Computed values

In4S9Sb2 (P-3c1)
functional: an independent-particle absorption spectrum (r²SCAN+rVV10, shifted to HSE06's gap)
calculated absorption onset offset E_onset − Eg: 0.10 eV
birefringence (λ = 589 nm): 0.010
refractive index at 589 nm: 3.71

Br6In2V (R3)
functional: r²SCAN+U+rVV10
electron band mass: 5.90 m0

Ba5Bi2OTe (P4/mmm)
functional: r²SCAN+rVV10
calculated band gap Eg: 0.7 eV

monoclinic Dy2O3 (C2/m), (40-1) surface
functional: r²SCAN
surface energy: 1.2 J/m2

Mg2MnIr5B2 (P4/mbm), neutral B-on-Mn antisite, 40-atom cell
functional: PBEsol+DMFT
remark: not the ground state
max. long-lived d moment (PM state): 3.338 Bohr magnetons
largest instantaneous d-electron local moment: 3.549 Bohr magnetons

HfO7Si2V (C2), at 4.5 GPa
functional: PBEsol+DMFT
max. long-lived d moment (PM state): 2.938 Bohr magnetons
largest instantaneous d-electron local moment: 3.002 Bohr magnetons

BaMnO8V2 (C2/m)
functional: r²SCAN+U
Curie–Weiss temperature: 10 K

Cl6IrMgRb (P312)
functional: SCAN+rVV10
mh* (harmonic average over directions): 3.332 m0
median optical transition energy E_med: 9.763 eV

Ag2CdMg3 (P4/mmm)
functional: GGA-PBEsol
frequency of the lowest Γ-point optical mode (negative values denote imaginary frequencies): 69.15 1/cm
optical reflectivity at a wavelength of 589 nm: 86.53 %
refractive index at 589 nm: 1.123
optical extinction coefficient at a wavelength of 589 nm: 5.369
refractive index at 193 nm: 0.458
optical extinction coefficient at a wavelength of 193 nm: 1.376

Ba3Ca3Mn2N8 (P212121)
functional: r²SCAN
energy above the ground-state hull: 0.0 meV/atom
energy of cohesion: 4.50 eV/atom
crystal density: 4.70 g/cc

CNNbTa (Imm2), with the lattice vectors of TaMoCN
functional: HSE
density of electronic states g(E) within roughly 0.2 eV on either side of the Fermi level: 0.482 states/eV per atom
average vF: 3.656 10⁵ m/s

FeGaMnTa (F-43m)
functional: r²SCAN
real part of the dielectric function at 633 nm: 8.6
imaginary relative permittivity (2nk) at 633 nm: 19